r²SCAN+rVV10 predicts that YGdH$_{2}$Br$_{4}$ [P$\bar{6}$m2, No. 187] has a distance to the next valence band of its spin of 0.26 eV.
DFT (LDA) predicts that NaLiBeGeSe4 [I-4] (+1% uniaxial strain along [001]) has a hole mass (harmonic mean over directions) of 0.637 m_e, an energy relative to the unstrained cell of 0.026 meV/atom and a uniaxial stress, positive in tension of 0.130 GPa.